Fe2Co3Pt7Ni2 in P4mm by DFT-PBEsol (remark: another spin order may be lower) => net moment 14.90 μB/formula unit
Li5FeNi4O10 in R-3m, no. 166 by PBE+U (remark: another spin order may be lower) => magnetic moment 9.0 μB/formula unit
Sr2SnRuO6 in I4/m, no. 87 by LAK (remark: another spin order may be lower) => M_tot 2.0 μB per formula unit
K3Nb(O2)4 in I-42m by DFT-r2SCAN => net magnetic moment 0.00 μB/formula unit
NiZn3 in Fm-3m, no. 225 by DFT-r2SCAN => total magnetic moment per formula unit 0.00 Bohr magnetons
Zr2PtSb4 in C2/m by r2SCAN+rVV10 => magnetic moment per formula unit 0.00 μB
HoAsSe in Pnma, no. 62 by DFT-r2SCAN (remark: 4f moments left out) => net moment 0.00 μB/formula unit
alpha-Zr2N2S by DFT-HSE06 => total magnetic moment 0.00 μB per formula unit
tetragonal spinel ZnV2O4 by DFT-r2SCAN => total spin moment 0.00 μB/formula unit
BaSrPrSbO6 in F-43m, no. 216 by DFT-PBEsol (remark: other calculations of this phase find no net moment) => total spin moment per formula unit 2.0 μB
Fe3Co2 in R-3m, no. 166 by DFT-PBE => magnetic moment per formula unit 11.23 μB
KNiH3 in Pm-3m, no. 221 by DFT-r2SCAN => M_tot 0.00 μB per formula unit